compound & space group & functional & result \\
\hline
CdHg3Ge2Te8 & C2 & PBEsol & volume of the unit cell 940.0 Å³; number of formula units Z 2 \\
CuCo2 & P-3m1 & PBEsol & volume of the unit cell (3 atoms) 32.12 Å³; volume per atom 10.71 Å³ \\